Calculated properties

ZrTaAl₂ (space group P4/mmm, tetragonal) by DFT (PBEsol) → product of resistivity and electron mean free path in the ab plane 10.94 10⁻¹⁶ Ω m², ρλ along the c-axis 11.59 10⁻¹⁶ Ω m², Voigt-Reuss-Hill Poisson ratio ν_VRH 0.294, aggregate compressional wave velocity V_P 5.358 km s⁻¹, isotropic aggregate V_S 2.893 km s⁻¹, θ_D from elastic constants 370.6 K
AlB2-type YB2 (space group P6/mmm) by BLYP → product of resistivity and electron mean free path in the ab plane 11.25 10⁻¹⁶ Ω m², ρλ along the c-axis 14.77 10⁻¹⁶ Ω m²
W (space group P6/mmm, hexagonal) by r2SCAN meta-GGA → product of resistivity and electron mean free path in the ab plane 7.524 10⁻¹⁶ Ω m², ρλ along the c-axis 3.787 10⁻¹⁶ Ω m²
alpha-Zr by DFT (PBEsol) → product of resistivity and electron mean free path in the ab plane 14.99 10⁻¹⁶ Ω m², ρλ along the c-axis 9.366 10⁻¹⁶ Ω m²